Crystal, Space group, Theory, Formation enthalpy [eV atom⁻¹], measured
AsNiP, Cc, r²SCAN, -0.3, -
GeO2, F222, GGA-PBE, -1.5, "GeO2 (amorphous): formation enthalpy -128.3 kcal/mol (298 K, glass)"